Computed values

According to PBEsol, Sc4P2SbAsO16 (Immm) has an onset of strong absorption (10 per μm) of 4.488 eV, a reflectance at 589 nm of 15.35 %, a refractive index at 589 nm of 2.285, an extinction coefficient at 589 nm of 0.078, a refractive index at 193 nm of 2.266 and an extinction coefficient at 193 nm of 0.818.